DFT results

r2SCAN gives Ca3Al2O6 (R-3) a cell volume V (hexagonal axes, 198 atoms) of 2697 Å³.
MACE-MPA-0 (machine-learned potential) predicts that Ti2PbBaO6 (#38) has a unit-cell volume of 266.1 Å³, a number of atoms in the cell of 20 and a volume per atom of 13.31 Å³.
PET-OMAD-S (machine-learned potential) predicts that ordered Na0.5Li1.5S (#224) has a unit cell volume of 210.3 Å³ and a number of atoms in the cell of 12.
PET-OMAD-S+D3(BJ) (machine-learned potential) predicts that BiSbS3 (#160) has a volume of the conventional unit cell (hexagonal axes) of 347.6 Å³ and a number of formula units Z of 3.